Calculated properties

Mg6AgGa2 in P-62m, on the lattice of Mg6CuGa2
functional: r2SCAN meta-GGA
⟨dNN⟩: 2.810 Å
average of the 11 shortest interatomic distances from the Ag site: 2.889 Å

ferric selenide (Fe2Se3) in R-3c
functional: r2SCAN meta-GGA
volume: 19.9 Å3/atom

TaW3 in Cmcm
functional: r2SCAN meta-GGA
G: 130 GPa
Young's modulus of elasticity: 338 GPa
Poisson's ratio: 0.31
density: 18.6 g/cm^3
bulk modulus of elasticity: 292 GPa
AU: 0.08

GaSe8Ti3V in R3m
functional: r2SCAN meta-GGA
calculated total gap width in the non-metallic spin channel: 0.65 eV

YIn3Se6 in R3
functional: r2SCAN meta-GGA
E_form: -1.00 eV atom⁻¹

CaTa4Se8 in R-3m
functional: r2SCAN meta-GGA
shortest Ta–Se bond length: 2.59 Å
shortest Ca–Se bond length: 2.87 Å

Cu6TaVTe8 in P-4m2
functional: r2SCAN+rVV10 and r2SCAN
elastic stiffness C11: 69.9 GPa
elastic stiffness C12: 20.8 GPa
elastic stiffness C13: 22.7 GPa
elastic stiffness C33: 67.7 GPa
elastic stiffness C44: 24.2 GPa
elastic stiffness C66: 22.3 GPa

yttrium monoxide (YO) in R-3m, neutral vacancy on the O sublattice (VO), supercell size: 28 atoms, chemical potential limit: Y-rich
functional: HSE06 hybrid DFT
remark: doubtful: it includes the strain energy of another functional's geometry
defect formation enthalpy ΔHf: 0.54 eV

monoclinic Ni3Sn4(20-1)/orthorhombic MgTe2O5(010) contact
functional: r2SCAN+rVV10 with HSE06 band edges
remark: this method failed a lab check: a barrier's change between two metals on one substrate
n-type barrier height: 0.811 eV
p-type barrier height: 2.46 eV

MoO6TaZn2 in P21/m
functional: r2SCAN+U
remark: without LO-TO splitting
highest optical phonon frequency at Γ: 782 1/cm

C12H8N2NaO8P in P-1
functional: r2SCAN+rVV10
G: 9.5 GPa
Young's modulus of elasticity: 24.7 GPa
Poisson's ratio: 0.30
density: 1.86 g/cm^3
bulk modulus of elasticity: 18.7 GPa
AU: 5.9

FeMgO12P4 in C2/c, absolute temperature 600 K
functional: r2SCAN+U
cubic force at classical thermal amplitudes (% of harmonic): 18

BeAs2 in P21/c
functional: r2SCAN meta-GGA
specific heat at constant volume at 298 K: 0.389 kJ/(kg K)

V7Ge in I4/mmm, neutral Ge vacancy, 32-atom cell
functional: DFT (PBEsol)
density of states N(E) averaged over approximately EF ± 0.4 eV: 1.320 states/eV per atom

C6H6BiCl4N3 in P-1
functional: r2SCAN+rVV10
Vzz at the Bi nucleus: 18.9 ×10²¹ V/m²
EFG asymmetry parameter η at the Bi site: 0.72
Bi quadrupolar coupling constant CQ (absolute value): 193 MHz
highest pure quadrupole resonance frequency of bismuth: 30.7 MHz

Cu2AuAlS4 in I-42m
functional: r2SCAN meta-GGA
E_form: -0.49 eV atom⁻¹

Cl8Ga2RbTl in R-3
functional: r2SCAN+rVV10
occupied Ga 4s band centre relative to the VBM: -7.59 eV
Ga 4p orbital occupancy per atom: 1.5
Cl 3p orbital occupancy per atom: 5.4
occupied Cl 3p band centre relative to the VBM: -1.33 eV

Ba2Pd6PtGe in C2/m
functional: r2SCAN meta-GGA
L* (CIELAB colour): 78
color coordinate a*: 0.00
color parameter b*: 1
C*ab: 1

Ta8TiW2 in C2/m
functional: r2SCAN meta-GGA
DOS(EF) (with SOC): 1.04 per eV per atom
atomisation energy per atom including spin-orbit effects: 7.29 eV atom⁻¹

freieslebenite (AgPbS3Sb)
functional: HSE06 with spin-orbit coupling
ΔEg (smallest vertical gap minus band gap, HSE06 with SOC): 0.03 eV
HSE06 band gap reduction due to spin-orbit coupling: 0.25 eV

C23H13Cl2NO in P-1
functional: r2SCAN+rVV10
calculated energy gap: 1.75 eV

CoRu8 in I4/mmm
functional: GAM
density of states N(E) averaged over approximately EF ± 0.2 eV: 1.357 states/eV per atom
spin polarization near EF: -7.41 %
largest on-site spin moment: 2.014 μ_B

IrLaPtSn2 in P4/nmm
functional: r2SCAN meta-GGA
Pt 5d orbital occupancy per atom: 9.1
occupied Pt 5d band center relative to the Fermi level: -3.31 eV
Sn 5s orbital occupancy per atom: 1.3
occupied Sn 5s band center relative to the Fermi level: -7.95 eV
Sn 5p orbital occupancy per atom: 2.6
occupied Sn 5p band center relative to the Fermi level: -3.36 eV

CsMnCl3 in Pm-3m, +3% biaxial strain in the (001) plane, other dimensions held
functional: PET-OMat-S (machine-learned potential)
elastic strain energy: 10.19 meV per atom
average in-plane stress (tensile positive): 1.831 GPa